sulvanite copper niobium sulfide, copper interstitial (Cu$_{\mathrm{i}}$), in the growth that favours it most
functional: r2SCAN with HSE06 band edges
formation energy E$_f$ of the defect with charge +1 for a Fermi level at the top of the valence band: -0.51 eV
formation energy E$_f$ of the defect with charge 0 for a Fermi level at the top of the valence band: 1.49 eV

AgGaSeTe (space group Cc), tellurium antisite on the selenium site (Te$_{\mathrm{Se}}$), in the growth that favours it most
functional: r2SCAN+rVV10 with HSE06 band edges
formation energy E$_f$ of the defect with charge +2 for a Fermi level at the top of the valence band: 0.92 eV
formation energy E$_f$ of the defect with charge +1 for a Fermi level at the top of the valence band: 0.37 eV
formation energy E$_f$ of the defect with charge 0 for a Fermi level at the top of the valence band: 0.03 eV

calcite-type indium borate, indium vacancy (V$_{\mathrm{In}}$), in the growth that favours it most
functional: r2SCAN with HSE06 band edges
remark: further charges may be stable
formation energy E$_f$ of the defect with charge +1 for a Fermi level at the top of the valence band: 6.93 eV
formation energy E$_f$ of the defect with charge 0 for a Fermi level at the top of the valence band: 8.03 eV
formation energy E$_f$ of the defect with charge -1 for a Fermi level at the top of the valence band: 9.57 eV
formation energy E$_f$ of the defect with charge -2 for a Fermi level at the top of the valence band: 10.03 eV
formation energy E$_f$ of the defect with charge -3 for a Fermi level at the top of the valence band: 12.71 eV

tin monoxide (SnO) (space group Pmn2$_1$), magnesium-for-tin substitution (Mg$_{\mathrm{Sn}}$), in the growth that favours it most
functional: r2SCAN+rVV10 with HSE06 band edges
formation energy E$_f$ of the defect with charge 0 for a Fermi level at the top of the valence band: 1.33 eV